Calculated properties

AtBr2In (C2/m) | r2SCAN+rVV10 | V_zz(Br): -26.4 ×10²¹ V/m² | η_Q(Br): 0.38 | abs(C_Q) for Br: 197 MHz | highest-frequency Br NQR line: 101 MHz
Ta2Mn3Al (P63/mmc) | r²SCAN | V_zz(Ta): 7.28 ×10²¹ V/m² | η_Q(Ta): 0.16 | abs(C_Q) for Ta: 558 MHz | highest-frequency Ta NQR line: 119 MHz | V_zz(Mn): -2.91 ×10²¹ V/m² | η_Q(Mn): 0.08